Simulation summary

[r2SCAN+rVV10] stibnite (Sb₂S₃): volumetric mass density = 4.57 g/cm3, energy above the convex hull of competing phases = -68 meV/atom, energy of cohesion = 3.28 eV/atom [observed: density = 4.63 g/cm³ (stibnite, specific gravity of mineral), cohesive energy = 3.12 eV per atom (heats of formation)]
[r2SCAN+U] FeSbOF₆ (space group C2): volumetric mass density = 3.82 g/cm3
[r2SCAN+rVV10] HgBr₂ (space group Pnma): volumetric mass density = 6.38 g/cm3, energy above the convex hull of competing phases = 8 meV/atom, energy of cohesion = 1.77 eV/atom [observed: HgBr2 (Cmc21): cohesive energy = 1.57 eV per atom (heats of formation); HgBr2 (rhombic, Cmc21): density = 6.109 g/cm³ (298 K)]
[DFT (r2SCAN)] LiScSiO₄ (space group Cmcm): volumetric mass density = 3.28 g/cm3, energy above the convex hull of competing phases = 31 meV/atom, energy of cohesion = 6.29 eV/atom
[DFT (r2SCAN)] Cr₃NiSb₄ (space group Fmm2): volumetric mass density = 7.29 g/cm3, energy above the convex hull of competing phases = 42 meV/atom, energy of cohesion = 3.29 eV/atom, density of states at the Fermi energy = 0.28 per eV per atom
[DFT-PBE] SmPt₂Si₂ (space group I4/mmm): volumetric mass density = 10.87 g/cm3, energy above the convex hull of competing phases = 81 meV/atom, density of states at the Fermi energy = 0.33 per eV per atom
[DFT (r2SCAN)] Ba₂MnIF₅ (space group Immm): volumetric mass density = 5.07 g/cm3, energy of cohesion = 4.85 eV/atom
[r2SCAN+U] Cs₂MnO₄ (space group Cmc2₁): volumetric mass density = 4.26 g/cm3